DFT results

| Crystal | Symmetry | experiment | Theory | Result |
|---|---|---|---|---|
| Tl2Mn2Cl7 | #12 | - | r2SCAN+U+rVV10 | Néel temperature T_N 137 K; mean-field ordering temperature 586 K; paramagnetic Curie–Weiss temperature 390 K; magnon bandwidth W 123 meV; maximum spin wave speed c_max 9.1 km/s; minimum spin-wave velocity 4.0 km/s |
| TiFeAs | #129 | - | DFT-r2SCAN | Néel temperature T_N 1340 K; mean-field ordering temperature 2140 K; paramagnetic Curie–Weiss temperature 1890 K; magnon bandwidth W 955 meV |
| monoclinic vanadium sesquioxide | - | Néel temperature = 170 K (monoclinic, approximate; first-order, coincides with monoclinic-corundum structural transition) | DFT-r2SCAN | Néel temperature T_N 279 K; mean-field ordering temperature 447 K; magnon bandwidth W 173 meV; maximum spin wave speed c_max 27 km/s |
| Sr2AgMoO6 | #14 | - | DFT-r2SCAN | Néel temperature T_N 63 K; mean-field ordering temperature 96 K; paramagnetic Curie–Weiss temperature -81 K; magnon bandwidth W 56 meV; maximum spin wave speed c_max 50 km/s; minimum spin-wave velocity 15 km/s |